Simulation summary

compound, symmetry, theory, remark, result
MnSe, Fm-3m, DFT-HSE06, other calculations of this phase find no net moment, net magnetic moment 4.93 μB/formula unit
MoBr3, "Fddd, orthorhombic", r2SCAN+U+rVV10, -, net moment per formula unit 0.00 μB
Pb2Mn2S3Te, "Pm, monoclinic", DFT-r2SCAN, -, magnetic moment per formula unit 0.00 μB
MnSnO3, C2/c, r2SCAN+U, -, total magnetic moment 0.00 μB/formula unit